{"formula": "Mg3 S4 Zn1", "sg": "Pm-3m, cubic", "xc": "PBE", "cell volume V (8 atoms) [Å³]": 140.2}
{"formula": "Al6 Nb3 Sc4 Zr1", "sg": "P6mm, hexagonal", "xc": "r2SCAN", "cell volume V (Z = 1) [Å³]": 260.3, "volume per atom [Å³]": 18.59}
{"formula": "α-Sn", "xc": "PET-OMat-S (machine-learned potential)", "cell volume V [Å³]": 294.6, "number of atoms in the cell": 8}
{"formula": "O1 Ti6", "sg": "Cmmm, orthorhombic", "xc": "r2SCAN", "cell volume V (Z = 2) [Å³]": 210.1, "volume per atom [Å³]": 15.01}
{"formula": "Cd3 Hg2 Se2 Te3", "sg": "R3m, rhombohedral", "xc": "Stillinger-Weber (force field)", "cell volume V (hexagonal axes) [Å³]": 941.1, "number of formula units Z": 3}
{"formula": "Ag1 Ga1 Se1 Te1", "sg": "Cc, monoclinic", "xc": "optB88-vdW", "cell volume V [Å³]": 453.4, "number of atoms in the cell": 16}
{"formula": "Hf1 N2 Nb1", "sg": "Imma, orthorhombic", "xc": "MACE-MPA-0 (machine-learned potential)", "cell volume V [Å³]": 363.6, "number of atoms in the cell": 32}
{"formula": "In1 Li2 Pd1", "sg": "F-43m, cubic", "xc": "PBEsol", "cell volume V (16 atoms) [Å³]": 250.6}
{"formula": "As3 B4 Sb1", "sg": "P-43m, cubic", "xc": "PBEsol", "cell volume V [Å³]": 117.4, "number of atoms in the cell": 8}
{"formula": "Ge2 V1", "sg": "I4/mmm, tetragonal", "xc": "HSE06", "cell volume V [Å³]": 85.56, "number of formula units Z": 2, "volume per atom [Å³]": 14.26}
{"formula": "Ag3 Ga1", "sg": "Pm-3m, cubic", "xc": "WC", "cell volume V [Å³]": 67.13, "number of atoms in the cell": 4, "volume per atom [Å³]": 16.78}
{"formula": "Al1 Zn2", "sg": "Cmmm, orthorhombic", "xc": "vdW-DF-C09", "cell volume V (Z = 4) [Å³]": 177.2, "volume per atom [Å³]": 14.76}
{"formula": "Ga2 Mg1 Te4", "sg": "I-4, tetragonal", "xc": "HSE06", "cell volume V (14 atoms) [Å³]": 457.9, "volume per atom [Å³]": 32.71}
{"formula": "rock-salt BaS", "sg": "Fm-3m, cubic", "xc": "PBE", "cell volume V [Å³]": 266.1, "number of formula units Z": 4, "volume per atom [Å³]": 33.26}
{"formula": "Cl6 K2 Na1 Np1", "sg": "P21/c, monoclinic", "xc": "r²SCAN+U", "cell volume V [Å³]": 589.8, "number of formula units Z": 2}
{"formula": "cubic BP", "xc": "PBE", "cell volume V (8 atoms) [Å³]": 94.15}
{"formula": "ScIr2Hf", "sg": "Fm-3m", "xc": "HSE06", "cell volume V (16 atoms) [Å³]": 271.2, "volume per atom [Å³]": 16.95}
{"formula": "As1 Bi1 Na6", "sg": "P-6m2, hexagonal", "xc": "HSE06", "cell volume V [Å³]": 223.0, "number of atoms in the cell": 8}
{"formula": "Al2 B3 N5", "sg": "I-4m2, tetragonal", "xc": "revTPSS", "cell volume V (20 atoms) [Å³]": 152.3}
{"formula": "Tl2ClBr", "sg": "P4/mmm", "xc": "PET-MAD-S 1.6 (machine-learned potential)", "cell volume V [Å³]": 120.9, "number of formula units Z": 1, "volume per atom [Å³]": 30.23}
{"formula": "B6 N14 Nb33", "sg": "P321, trigonal", "xc": "r2SCAN", "cell volume V [Å³]": 689.0, "number of formula units Z": 1}
{"formula": "Br1 H1 Na2 O1", "sg": "P21/m, monoclinic", "xc": "r²SCAN+D4", "cell volume V (Z = 2) [Å³]": 164.0, "volume per atom [Å³]": 16.40}
{"formula": "SrPd2ZnGa", "sg": "I-4m2", "xc": "r2SCAN", "cell volume V [Å³]": 200.9, "number of formula units Z": 2, "volume per atom [Å³]": 20.09}
{"formula": "ZrTa2TiSi4", "sg": "Pmmm", "xc": "PBE", "cell volume V (8 atoms) [Å³]": 129.0}
{"formula": "WTiSe4", "sg": "Cmmm", "xc": "PBEsol", "cell volume V (12 atoms) [Å³]": 256.5, "volume per atom [Å³]": 21.37}
{"formula": "SrMg2Al2", "sg": "Cm", "xc": "PBE", "cell volume V (20 atoms) [Å³]": 519.8}
{"formula": "Co30 Er6 P19", "sg": "P-6, hexagonal", "xc": "r2SCAN", "cell volume V (Z = 1) [Å³]": 650.1, "volume per atom [Å³]": 11.82}
{"formula": "C22H12Se4", "sg": "P-1, triclinic", "xc": "rVV10", "cell volume V (76 atoms) [Å³]": 871.9, "volume per atom [Å³]": 11.47}
{"formula": "Ag1 Mo1 Ni2", "sg": "P4/mmm, tetragonal", "xc": "PET-OMat-S (machine-learned potential)", "cell volume V [Å³]": 54.70, "number of formula units Z": 1, "volume per atom [Å³]": 13.68}
{"formula": "InGa2Sb3", "sg": "P3m1", "xc": "PET-OMat-S+D3(BJ) (machine-learned potential)", "cell volume V [Å³]": 185.2, "number of atoms in the cell": 6}
{"formula": "Cu1 Nd1 Si1", "sg": "P63/mmc, hexagonal", "xc": "r2SCAN", "cell volume V [Å³]": 121.1, "number of atoms in the cell": 6}
{"formula": "Ga4AlP3As2", "sg": "Imm2", "xc": "MS0", "cell volume V [Å³]": 427.5, "number of formula units Z": 2}